Calculations on TiMo2TaTe8 [P-6m2, no. 187] with rev-vdW-DF2 yield a cell volume V (12 atoms) of 312.6 Å³.
Calculations on WHfTe4 [P-6m2] with rev-vdW-DF2 yield a cell volume V (6 atoms) of 165.2 Å³.
Calculations on TlAlPAs [R3m, no. 160] with SCAN+rVV10 yield a cell volume V (hexagonal axes, 12 atoms) of 295.1 Å³.
With LDA, we obtain for ordered InI0.5Cl0.5Br2 [P1, no. 1] a cell volume V (8 atoms) of 245.1 Å³ and a volume per atom of 30.64 Å³.
Calculations on carbon dioxide [R-3c, no. 167] with rVV10 yield a cell volume V (hexagonal axes, Z = 24) of 1005 Å³.
With LAK, we obtain for rock-salt barium sulphide a cell volume V of 271.4 Å³ and a number of atoms in the cell of 8.
Calculations on TaTiW8 [P-1, no. 2] with BEEF-vdW yield a cell volume V of 163.1 Å³ and a number of atoms in the cell of 10.
Calculations on MgPtZn [F-43m, no. 216] with r2SCAN+D3(BJ)-ATM yield a cell volume V of 218.7 Å³, a number of atoms in the cell of 12 and a volume per atom of 18.22 Å³.
Calculations on Al3PAs2 [P3m1, no. 156] with GFN1-xTB (tight binding) yield a cell volume V (6 atoms) of 129.1 Å³ and a volume per atom of 21.52 Å³.
Calculations on PbCdSn2Se4 [Pmmm, no. 47] with LDA yield a cell volume V of 200.4 Å³ and a number of atoms in the cell of 8.
Calculations on Pd5Ag7 [C2/m, no. 12] with EAM (force field) yield a cell volume V of 383.3 Å³ and a number of atoms in the cell of 24.
With GGA-PBEsol, we obtain for Hf2TiN [Cmmm, no. 65] a cell volume V (Z = 2) of 128.5 Å³ and a volume per atom of 16.06 Å³.
With GGA-PBEsol, we obtain for ordered MgS0.5Te0.5 [R3m, no. 160] a cell volume V (hexagonal axes, 24 atoms) of 661.6 Å³.
With r2SCAN+rVV10, we obtain for Bi5O5ICl4 [P4/ncc] a cell volume V of 1294 Å³, a number of formula units Z of 4 and a volume per atom of 21.57 Å³.
With MACE-MPA-0 (machine-learned potential), we obtain for V2WGe6 [C222] a cell volume V (Z = 2) of 266.9 Å³.
With OFR2, we obtain for InBPSb [P21/m, no. 11] a cell volume V of 168.1 Å³ and a number of atoms in the cell of 8.